DFT results

With HSE06, we obtain for niobium monotelluride (NbTe) (space group P6_3/mmc) a unit-cell volume (4 atoms) of 83.82 Å³ and a volume per atom of 20.96 Å³.
Calculations on Ba2HfO4 (space group Pbam) with r²SCAN-L yield a unit cell volume (Z = 2) of 234.0 Å³.
Calculations on Fe4LaSi2 (space group P6_3/mmc) with r2SCAN yield a volume of the unit cell of 219.9 Å³ and a number of atoms in the cell of 14.
With r2SCAN, we obtain for germanium dioxide (GeO2) (space group C2/m) a cell volume of 467.6 Å³ and a number of atoms in the cell of 36.
With PBEsol, we obtain for Mo3Sb (space group Pm-3n) a unit-cell volume of 129.6 Å³ and a number of atoms in the cell of 8.
With r2SCAN, we obtain for InPd5Y (space group Cmmm) a volume of the unit cell of 473.8 Å³ and a number of atoms in the cell of 28.
Calculations on WLa3N5 (space group I4/mcm) with r2SCAN yield a unit-cell volume (Z = 4) of 569.5 Å³.
Calculations on Na2Ba2CS (space group P-6m2) with r2SCAN yield a cell volume of 151.4 Å³ and a number of atoms in the cell of 6.
With PBEsol, we obtain for ZrSc5Ru8In2 (space group P2/m) a cell volume V of 256.8 Å³, a number of atoms in the cell of 16 and a volume per atom of 16.05 Å³.
Calculations on SnCu2O4 (space group I-42m) with r2SCAN yield a volume of the unit cell (14 atoms) of 172.5 Å³.
With rev-vdW-DF2, we obtain for SO2Cl2 (space group P2/c) a cell volume V (Z = 2) of 219.7 Å³.
With SevenNet-l3i5 (machine-learned potential), we obtain for SrLaO4 (space group C2/m) a cell volume (24 atoms) of 401.2 Å³.
Calculations on Al12ZrHf3 (space group Amm2) with r2SCAN yield a unit-cell volume (32 atoms) of 541.4 Å³.
Calculations on HgSb2S4 (space group C2/m) with r²SCAN+D4 yield a volume of the unit cell of 399.6 Å³ and a number of atoms in the cell of 14.
With PET-OMat-S+D3(BJ) (machine-learned potential), we obtain for Hf3ZrO8 (space group P-42m) a volume of the conventional unit cell of 133.1 Å³ and a number of formula units Z of 1.
With r2SCAN, we obtain for In2Mg3O6 (space group C2/m) a unit-cell volume (Z = 2) of 248.8 Å³.
Calculations on Hf2SrBaO6 (space group Imm2) with HISS yield a volume of the unit cell of 280.4 Å³ and a number of atoms in the cell of 20.
Calculations on Bi2AgK5 (space group R-3m) with r²SCAN+rVV10 yield a conventional cell volume (hexagonal axes) of 915.4 Å³, a number of formula units Z of 3 and a volume per atom of 38.14 Å³.
Calculations on VMnO3F3 (space group P1) with PBEsol yield a unit-cell volume (Z = 1) of 89.84 Å³.
With PET-MAD-S 1.6 (machine-learned potential), we obtain for Zr5TiC6 (space group C2/m) a unit-cell volume of 304.8 Å³ and a number of atoms in the cell of 24.
With PBE, we obtain for antifluorite sodium telluride a cell volume V of 400.8 Å³ and a number of formula units Z of 4.
Calculations on Al3InSb4 (space group P-43m) with MACE-MPA-0 (machine-learned potential) yield a unit cell volume of 250.6 Å³ and a number of formula units Z of 1.
With PBEsol, we obtain for PtCo2Fe3Mn2 (space group C2/m) a volume of the unit cell (Z = 2) of 191.3 Å³.
Calculations on Pd5Co (space group R32) with r2SCAN yield a cell volume V (hexagonal axes, Z = 3) of 262.8 Å³.